## monoclinic HfMg₂O₈SnZn₂ (C2/m)
r²SCAN+rVV10 results
volume of the unit cell: 320.6 Å³
number of atoms in the cell: 28

## TaNbO5 (Pm)
optB88-vdW results
volume of the unit cell: 99.58 Å³
number of atoms in the cell: 7

## trigonal AlMg₂Si₂ (P3̄m1)
DFT-r2SCAN results
volume of the unit cell: 95.35 Å³
number of atoms in the cell: 5

## trigonal As₂BaCeO₈ (P3̄)
DFT-r2SCAN results
volume of the unit cell (Z = 1): 202.6 Å³